revPBE+D3 gives rock-salt europium sulphide [Fm-3m] a Γ-point TO mode frequency of 220 1/cm. Experiment gives it a zone-centre TO phonon of 178 cm⁻¹ (300 K).